1. Cs₂LiRhBr₆ [P-3m1]: HSE06 calculated band gap 2.9 eV
2. Sr2OsH6 [Fm-3m], 189Os Mössbauer spectrum: r²SCAN isomer shift against a source of ¹⁸⁹Ir (Os) 0.33 mm/s, quadrupole coupling (Os) 0.00 mm/s
3. Mg2Zn3Te5 [I4/mmm]: MACE-MPA-0 (machine-learned potential) volume 25 Å³ per atom
4. La₄Ga₂P [C2/m]: r²SCAN electrons per atom (filled shells, Ga 4p) 2.2, band centre from the Fermi level (filled shells, Ga 4p) -1.13 eV, electrons per atom (filled shells, P 3p) 3.7, band centre from the Fermi level (filled shells, P 3p) -2.65 eV